Computed values

Compound & Symmetry & Theory & Result \\
\hline
ScSbO4 & Cmmm & r²SCAN+SOC & valence spin splitting 0.00 meV; valence spin splitting coefficient α 0.00 eV Å; conduction spin splitting 0.00 meV; conduction spin splitting coefficient α 0.00 eV Å \\
ScYCS & P6$_{3}$mc, No. 186 & r²SCAN+SOC & valence spin splitting 0.00 meV; conduction spin splitting 0.00 meV; conduction spin splitting coefficient α 0.05 eV Å \\
TlAgZrSeS2 & P21/m & r²SCAN+SOC & valence spin splitting 0.00 meV; valence spin splitting coefficient α 0.00 eV Å; conduction spin splitting 0.00 meV; conduction spin splitting coefficient α 0.00 eV Å \\
AgLaSrS$_{3}$ & Pnma, No. 62 & r²SCAN+SOC & valence spin splitting 0.00 meV; valence spin splitting coefficient α 0.00 eV Å; conduction spin splitting 0.00 meV; conduction spin splitting coefficient α 0.00 eV Å \\